DFT results

1. IrAsTe in Pmn21: DFT-r2SCAN magnetic moment 0.00 μB per formula unit